When Li3Ta7O19 [P6_3/m] is calculated with r2SCAN (remark: elastically unstable), the elastic stiffness constant C11 is 261 GPa, the elastic stiffness constant C12 is 267 GPa, the elastic stiffness constant C13 is 93.9 GPa, the elastic stiffness constant C33 is 379 GPa and the elastic stiffness constant C44 is 77.7 GPa.
We ran PBEsol on CdSnTe2 [R-3m] (on the lattice of MgSnTe2) and found that its density of states N(E) averaged over approximately E_F ± 0.2 eV is 0.283 states/eV per atom, its average v_F is 6.568 10⁵ m/s, its unscreened plasma energy averaged over polarisation directions is 3.497 eV, its ab-plane unscreened plasma frequency is 3.450 eV, its c-axis Drude plasma frequency is 3.590 eV and its direction-averaged resistivity scaling figure of merit (ρ_0λ) is 27.54 10⁻¹⁶ Ω m².
When Pd2In2Bi [P4/mbm] is calculated with r2SCAN, the elastic shear modulus is 27.1 GPa, the Young modulus is 74.5 GPa, the Poisson's ratio σ is 0.38, the ρ is 10.6 g/cc, the B is 101 GPa and the universal anisotropic index is 0.30.
We ran r2SCAN on Zr2Ir5Sn [Pbam] and found that its ε_2^inter(0.5 eV) is 28, its ε_2^inter(0.75 eV) is 25, its ε_2^inter(1 eV) is 24, its ε_2^inter(1.25 eV) is 33, its ε_2^inter(1.5 eV) is 27 and its ε_2^inter(2 eV) is 27.